Computed values

Compound & Symmetry & Case & Theory & Energy of formation for net charge +2 with the electron chemical potential at the VBM [eV] & Energy of formation for net charge 0 with the electron chemical potential at the VBM [eV] \\
\hline
MgZnS2 & Pmc21 & Mg on Zn's site, in the growth that favours it most & r2SCAN with HSE06 band edges & 0.96 & 0.01 \\